Calculated properties

## Sr3Th2NpN6 in C2/m
r²SCAN results
local magnetic moment on Np: 2.70 μB